Calculated properties

CrSi11O25 (P1) was studied in HSE, where its calculated least direct gap equals 4.51 eV.

Within HSE, Ti2F13 (P-1) is found to have a calculated least direct gap of 0.32 eV.

Within HSE, CsLiDy2S4 (Cmcm) (remark: 4f levels left out) is found to have a calculated least direct gap of 2.89 eV.

Within HSE, NaZrO(PO4) (C2/c) is found to have a calculated least direct gap of 5.90 eV and a calculated band gap with spin-orbit coupling of 5.87 eV.